When amorphous silicon aluminum oxynitride (Si0.79Al0.21O0.421N0.983) is calculated with r2SCAN+rVV10 (remark: a learned potential made the glass), the Cahill-Pohl minimum thermal conductivity at 300 K is 1.5 W/(m K), the Cahill-Pohl minimum thermal conductivity at high temperature is 2.2 W/(m K), the longitudinal speed of sound is 9.15 km/s and the transverse speed of sound is 5.23 km/s. We ran r2SCAN on La2PtGa2 (C2/m, no. 12) and found that its interband ε2 (3 eV) is 7.6 and its interband ε2 (5 eV) is 7.7.